DFT results

Crystal & Space group & System & Theory & Remark & Result \\
\hline
Ti₆CrAl₅ & P2/m & - & AM05 & - & DOS within ~0.4 eV of EF 0.899 states/eV per atom \\
BaAg₂CuF₈ & I-4 & at 5 GPa & vdW-DF-C09 & doubtful: the run may have ended in a false, metastable or unconverged electronic or spin state & DOS within ~0.4 eV of EF 0.369 states/eV per atom; maximum local spin moment 0.000 μB \\
NiAl₂O₄ & I4₁/amd & substitutional P on the O site, 1 in 16 & DFT-r2SCAN & - & DOS within ~0.4 eV of EF 0.078 states/eV per atom; electron spin polarization in an energy window around EF 36.94 %; total spin magnetic moment of the cell 7 μB; maximum local spin moment 1.669 μB \\
Hf₂GaB & R3m & - & MS-B86bl & - & DOS within ~0.4 eV of EF 0.744 states/eV per atom \\
AlB2-type TiB₂ & - & - & DFT-r2SCAN & - & DOS within ~0.4 eV of EF 0.131 states/eV per atom \\
Ag₅Cu₄ & P31m & - & DFT-PBEsol & - & DOS within ~0.4 eV of EF 0.293 states/eV per atom \\
MgSc₂Si₂ & P4/mbm & substitutional Nb on the Sc site, 1 in 12 & DFT-PBEsol & - & DOS within ~0.4 eV of EF 0.415 states/eV per atom \\
Au₄InBiSb₂ & I4/mmm & - & HSEsol & - & DOS within ~0.4 eV of EF 0.401 states/eV per atom \\
ZrTiSi2 & Pmc21 & - & DFT-PBEsol & - & DOS within ~0.4 eV of EF 0.372 states/eV per atom; VRH shear modulus G 98.47 GPa; VRH Young's modulus 242.9 GPa; isotropic Poisson ratio (VRH) 0.234; longitudinal acoustic velocity (polycrystalline average) 7.478 km s⁻¹; polycrystalline transverse sound velocity 4.409 km s⁻¹ \\
LiCo₂Si & Fm-3m & - & DFT (LDA) & - & DOS within ~0.4 eV of EF 0.726 states/eV per atom; VRH shear modulus G 131.4 GPa; VRH Young's modulus 324.7 GPa; elastic constant C11 353.5 GPa; elastic constant C12 130.4 GPa; elastic constant C44 146.6 GPa \\
La₂Y₄Li₅Cd & I4/mmm & - & DFT-PBEsol & - & DOS within ~0.4 eV of EF 1.202 states/eV per atom \\
Sc₆Ru₄FeCo & Pmmm & 1 + 1 superlattice & HISS & - & DOS within ~0.4 eV of EF 0.434 states/eV per atom; electron spin polarization in an energy window around EF -25.12 %; maximum local spin moment 3.092 μB \\
Ni₂VS₄ & Imma & substitutional In on the Ni site (4-fold site), 1 in 8 & DFT-PBEsol & - & DOS within ~0.4 eV of EF 0.589 states/eV per atom; total spin magnetic moment of the cell 0.000 μB; maximum local spin moment 0.000 μB \\
Nb₂V₃Al & R-3m & - & DFT (LDA) & - & DOS within ~0.4 eV of EF 1.023 states/eV per atom \\
Mg4La4Al3CdIn4 & P-43m & - & GAM & - & DOS within ~0.4 eV of EF 0.582 states/eV per atom \\
Hf₂TiCoV₄Ge₄ & Amm2 & - & optB86b-vdW & - & DOS within ~0.4 eV of EF 0.768 states/eV per atom \\
Pd₅AuAs & P4/mmm & substitutional Pt on the Pd site (11-fold site), 1 in 20 & DFT-r2SCAN & - & DOS within ~0.4 eV of EF 0.498 states/eV per atom \\
Ir₅RhPt₂Al₈ & Fmmm & - & MS-PBEl & - & DOS within ~0.4 eV of EF 0.248 states/eV per atom \\
Ta₃B₄ & Immm & - & r²SCAN+SOC & - & DOS within ~0.4 eV of EF 0.258 states/eV per atom \\
C15 NbCo₂ & - & substitutional Cu on the Nb site, 1 in 8 & DFT-PBEsol & - & DOS within ~0.4 eV of EF 1.434 states/eV per atom; electron spin polarization in an energy window around EF -8.98 %; total spin magnetic moment of the cell 4.12 μB; maximum local spin moment 0.279 μB \\
Ta₂MoSi₂C₅ & P3m1 & substitutional Nb on the Ta site (site 1 of 2), 25% Nb & DFT-PBEsol & - & DOS within ~0.4 eV of EF 0.444 states/eV per atom \\
Mg₃Ni₄P₄ & C2/m & substitutional Cu on the Ni site, 1 in 12 & DFT-HSE06 & - & DOS within ~0.4 eV of EF 0.259 states/eV per atom \\
Cr3Si-type Nb₃Pt & - & substitutional Ru on the Nb site, 1 in 24 & r²SCAN+SOC & - & DOS within ~0.4 eV of EF 0.985 states/eV per atom \\
BaSrRu₂O₆ & P6₃/mmc & at 6 GPa & DFT-r2SCAN & - & DOS within ~0.4 eV of EF 0.557 states/eV per atom \\
LaNi₄Si & Cmmm & - & BEEF-vdW & - & DOS within ~0.4 eV of EF 0.641 states/eV per atom \\
MnPdNiAu & I-4m2 & - & DFT-PBEsol & - & DOS within ~0.4 eV of EF 0.926 states/eV per atom; maximum local spin moment 3.721 μB \\
KTiF₂BrCl & I4/mmm & - & BLYP & - & DOS within ~0.4 eV of EF 0.420 states/eV per atom; electron spin polarization in an energy window around EF 95.77 %; maximum local spin moment 0.949 μB \\
Hf₃Mo₂Pd & Cmmm & - & r²SCAN+D3(BJ)-ATM & - & DOS within ~0.4 eV of EF 0.940 states/eV per atom \\
Y3Pd2 & R-3 & neutral Pd interstitial, 30-atom cell & r²SCAN+D3(BJ)-ATM & - & DOS within ~0.4 eV of EF 0.852 states/eV per atom \\
Y₄SnBi₂ & I-42d & neutral C interstitial, 28-atom cell & AM05 & - & DOS within ~0.4 eV of EF 0.714 states/eV per atom \\
La₂Pt₂Zn & C2/m & - & DFT-r2SCAN & - & DOS within ~0.4 eV of EF 0.669 states/eV per atom; frequency of the highest optical mode at Γ in the computed cell 168.4 cm-1 \\
BaNbNiAs2 & I-4m2 & neutral Ni interstitial, 25-atom cell & HSE12s & - & DOS within ~0.4 eV of EF 0.263 states/eV per atom \\